Ba5(BO3)3Br (P63/m)
functional: DFT (r2SCAN)
unit cell volume (36 atoms): 660.2 Å³
volume per atom: 18.34 Å³

CaB3O3(OH)5·4H2O (P21/c)
functional: rVV10
unit cell volume: 961.6 Å³
number of atoms in the cell: 116

PtAg2Hg2Cu3 (Pmmm)
functional: DFT (PBEsol)
unit cell volume: 122.6 Å³
number of formula units Z: 1

tetragonal ZrTi₂N₂O (No. 107)
functional: PET-OMAD-S (machine-learned potential)
unit cell volume (Z = 2): 123.7 Å³

monoclinic Ca₂CrVO₆ (No. 14)
functional: r2SCAN+U
unit cell volume (20 atoms): 212.6 Å³
volume per atom: 10.63 Å³

tetragonal SrCa₄O₅ (No. 87)
functional: r2SCAN+rVV10
unit cell volume: 286.8 Å³
number of formula units Z: 2

monoclinic GaInP₂ (No. 12)
functional: DFT (LDA)
unit cell volume: 355.6 Å³
number of formula units Z: 4

cubic InBi (indium monobismuthide) (No. 225)
functional: MS0
unit cell volume: 239.3 Å³
number of atoms in the cell: 8

trigonal GeSi₄C (No. 156)
functional: PET-OMat-S (machine-learned potential)
unit cell volume: 103.8 Å³
number of atoms in the cell: 6

triclinic K₈Sr₈Sn₈HCl₃₉ (No. 1)
functional: r2SCAN+rVV10
unit cell volume (Z = 1): 1695 Å³

trigonal Ni₄O₅ (No. 164)
functional: DFT (r2SCAN)
unit cell volume (9 atoms): 83.34 Å³

B2 NiMn (Pm-3m)
functional: DFT (PBEsol)
unit cell volume (2 atoms): 23.61 Å³
volume per atom: 11.81 Å³

cubic MgCu₄In (No. 216)
functional: DFT (r2SCAN)
unit cell volume: 341.0 Å³
number of atoms in the cell: 24

9M-barium iridium trioxide
functional: DFT (r2SCAN)
unit cell volume: 841.8 Å³
number of atoms in the cell: 60

delafossite copper indium oxide
functional: revPBE+D3
unit cell volume (hexagonal axes, 12 atoms): 166.6 Å³

rhombohedral Ga₅N₂As₃ (No. 160)
functional: PET-OMat-S (machine-learned potential)
unit cell volume (hexagonal axes): 560.0 Å³
number of formula units Z: 3

hexagonal TiMnGaC (No. 187)
functional: MACE-MPA-0 (machine-learned potential)
unit cell volume: 97.56 Å³
number of formula units Z: 2

TiNbCN (P4/mmm)
functional: PET-OMat-S (machine-learned potential)
unit cell volume (4 atoms): 42.54 Å³
volume per atom: 10.64 Å³

monoclinic W₂ReS₅Te (No. 8)
functional: r2SCAN+D3(BJ)
unit cell volume (18 atoms): 348.0 Å³
volume per atom: 19.34 Å³

monoclinic ZnGePAs (No. 9)
functional: WC
unit cell volume: 337.0 Å³
number of formula units Z: 4

fcc platinum
functional: DFT (PBEsol)
unit cell volume (4 atoms): 60.07 Å³
volume per atom: 15.02 Å³

CaMnO3 (Imma)
functional: r2SCAN+U
unit cell volume (20 atoms): 206.2 Å³

orthorhombic ordered Zr₀.₇₅Ti₀.₂₅O₂ (No. 38)
functional: DFT (r2SCAN)
unit cell volume (24 atoms): 263.7 Å³
volume per atom: 10.99 Å³

delafossite CuScO2 (R-3m)
functional: DFT (LDA)
unit cell volume (hexagonal axes, 12 atoms): 145.7 Å³

Ba4PbP (P4/mmm)
functional: PET-OMat-S (machine-learned potential)
unit cell volume (6 atoms): 267.5 Å³
volume per atom: 44.59 Å³

orthorhombic Rb₂CuI₂Cl₂ (No. 64)
functional: r2SCAN+rVV10
unit cell volume: 918.1 Å³
number of atoms in the cell: 28

cubic Ba₃ScO (No. 221)
functional: WC
unit cell volume (5 atoms): 160.4 Å³

rhombohedral Sc₃AlN₄ (No. 166)
functional: DFT (PBEsol)
unit cell volume (hexagonal axes): 250.5 Å³
number of formula units Z: 3

Pb4Ga4GeS12 (P-421c)
functional: hybrid DFT (HSE06)
unit cell volume (42 atoms): 1032 Å³

tetragonal NaCl₂ (No. 139)
functional: PBEsol+D3(BJ)
unit cell volume: 283.5 Å³
number of formula units Z: 4

monoclinic CrFe₃As₃ (No. 12)
functional: r2SCAN+rVV10
unit cell volume: 422.2 Å³
number of atoms in the cell: 28
volume per atom: 15.08 Å³

indium(III) antimonide-I
functional: PET-OMat-S (machine-learned potential)
unit cell volume: 291.8 Å³
number of formula units Z: 4
volume per atom: 36.48 Å³